Computed values

## melt-quenched amorphous Co82C7B6P5
r2SCAN results
remark: a learned potential made the glass
harmonic phonon specific heat at 100 K: 0.233 J g⁻¹ K⁻¹
harmonic phonon specific heat at 150 K: 0.323 J g⁻¹ K⁻¹
harmonic phonon specific heat at 200 K: 0.376 J g⁻¹ K⁻¹
harmonic phonon specific heat at 250 K: 0.407 J g⁻¹ K⁻¹
harmonic phonon specific heat at 300 K: 0.428 J g⁻¹ K⁻¹
harmonic phonon specific heat at 400 K: 0.451 J g⁻¹ K⁻¹

## La4N2S3 [#12], evaluated at temperature T = 600 K
r2SCAN+rVV10 results
grain-interior phonon thermal conductivity parallel to a at 100 nm grain size: 1.6 W/(m·K)
b-axis κph within one 100 nm crystallite: 3.3 W/(m·K)
κL along c in a single 100 nm grain: 2.0 W/(m·K)

## CaZnSbF [#129], n-type carriers
HSE06+SOC results
Seebeck coefficient (1e+18 cm⁻³ doping, 600 K): -455 μV K⁻¹
Seebeck coefficient (1e+19 cm⁻³ doping, 600 K): -260 μV K⁻¹
Seebeck coefficient (1e+20 cm⁻³ doping, 600 K): -86 μV K⁻¹

## magnesium lithium indium selenide (Mg2LiInSe4) [#8]
PET-MAD-S 1.6 (machine-learned potential) results
formation energy from the elements: -1.24 eV per atom

## Cu3NiAl8 [Pm-3m]
HSE06 results
incompressibility: 103 GPa

## La2Ir3ZnP4 [P-4m2]
r2SCAN results
ε2 at 0.5 eV excluding the intraband (Drude) term: 43
ε2 at 0.75 eV excluding the intraband (Drude) term: 29
ε2 at 1 eV excluding the intraband (Drude) term: 23
ε2 at 1.25 eV excluding the intraband (Drude) term: 18
ε2 at 1.5 eV excluding the intraband (Drude) term: 15
ε2 at 2 eV excluding the intraband (Drude) term: 11

## NiIr2Zn8 [Immm]
r2SCAN results
Vzz(Ni): 1.16 ×10²¹ V/m²
quadrupole asymmetry parameter for nickel: 0.43
magnitude of the Ni quadrupole coupling constant: 4.53 MHz
maximum nickel nuclear quadrupole resonance (NQR) frequency: 2.34 MHz

## Sr16AcBi8Sc7O48 [#2]
HSE06 results
computed band-gap energy: 3.46 eV

## Zn2Cd2S2TeSe [P4/mmm]
r2SCAN results
mass per unit volume: 6.101 g cm⁻³
average nearest-neighbor distance: 2.690 Å
lattice parameter a: 5.628 Å
c lattice constant: 5.380 Å
mean distance between the zinc site and the 6 closest atoms: 2.773 Å

## Ti2WAl2 intermetallic [#12], -1.2% equibiaxial strain in (001)
EAM (force field) results
remark: doubtful: it relaxed to a cell whose proportions differ from the given one's by over 8%
average volume per atom: 17.4 A^3/atom

## MnCo5 [C2/m]
r2SCAN results
⟨q_Bader⟩(Mn): 0.45 e
⟨q_Bader⟩(Co): -0.09 e

## Ca2RhIrO6 [C2/m]
r2SCAN results
magnetic Curie temperature: 90 K
mean-field transition temperature TMF: 236 K
Curie–Weiss temperature: 205 K
magnon bandwidth: 329 meV